Calculated properties

Q: What does r²SCAN with HSE06 band edges give for the point defect Al(Hf) in Ca2Al2Hf2O9 (Pbcn)?
A: The zero phonon line (electron capture at charge 0) is 5.10 eV, the relaxation energy (electron capture at charge 0) is 1.27 eV, the mean phonon energy (electron capture at charge 0) is 69 meV, the lower bound on the Huang Rhys factor (electron capture at charge 0) is 18.6, the classical barrier to nonradiative capture (electron capture at charge 0) is 2.87 eV and the emission peak if radiative (electron capture at charge 0) is 3.83 eV.

Q: What does r²SCAN with HSE06 band edges give for Cd on Ag's site in SrAgP (P63/mmc)?
A: The transition level above valence band (+1/0) is 0.76 eV and the transition level below conduction band (+1/0) is 0.13 eV.

Task: estimate the r2SCAN result for Pd4Te (Fdd2).
Answer: unscreened plasma energy of free electrons 3.45 eV, least unscreened plasma energy over polarisations 2.98 eV, plasmonic quality −ε1/ε2 at 633 nm 0.15, sunlight absorbed by an opaque piece 39 %, daylight through a 10 nm film 24 % and width of hyperbolic range 0.00 eV

Task: estimate the r²SCAN+rVV10 result for a-Ta2O5-HfO2 (33.3 mol% HfO2, balance Ta2O5) (remark: a learned potential made the glass).
Answer: density 7.86 g/cm³

Q: What does r2SCAN give for La3Rh4Zn7 (C2/m)?
A: The reflectance (450 nm) is 55 %, the reflectance (550 nm) is 56 %, the reflectance (633 nm) is 56 % and the reflectance (650 nm) is 57 %.

Q: What does r2SCAN give for V6IrAs (Pm-3) (remark: metallic, and in good metals electrons carry most of the heat)?
A: The bulk over shear modulus is 2.06, the longitudinal sound speed is 6.45 km/s, the transverse sound speed is 3.50 km/s, the mean sound speed is 3.90 km/s, the Debye temperature is 490 K and the minimum lattice thermal conductivity is 1.3 W/(m K).

Q: What does PET-MAD-S 1.6 (machine-learned potential) give for Zr2CuAsP (P3m1) (2/2 SL)?
A: The volume is 17.3 Å³ per atom.

Q: What does r²SCAN+rVV10 give for Ba2In2Bi2P (C2/m)?
A: The mean Bader basin volume (Ba) is 29.4 Å³, the mean Bader basin volume (In) is 27.2 Å³, the mean Bader basin volume (Bi) is 41.9 Å³ and the mean Bader basin volume (P) is 31.7 Å³.

Q: What does r2SCAN give for Co3Al (Fm-3m)?
A: The electrons per atom (filled shells, Co 3d) is 7.8, the band centre from the Fermi level (filled shells, Co 3d) is -2.91 eV, the electrons per atom (filled shells, Al 3p) is 2.7 and the band centre from the Fermi level (filled shells, Al 3p) is -4.15 eV.

Q: What does r²SCAN+rVV10 give for RbAgBiBr6 (C2)?
A: The mean Bader charge (Rb) is 0.86 e, the mean Bader charge (Ag) is 0.69 e, the mean Bader charge (Bi) is 1.53 e and the mean Bader charge (Br) is -0.51 e.

Q: What does r2SCAN give for the (001) SrYCuS3 surface (Pnma)?
A: The surface energy is 0.73 J/m².

Task: estimate the r2SCAN result for Nb9Pt4Ga (I4/mcm).
Answer: reflectance (450 nm) 58 %, reflectance (550 nm) 61 %, reflectance (633 nm) 63 % and reflectance (650 nm) 64 %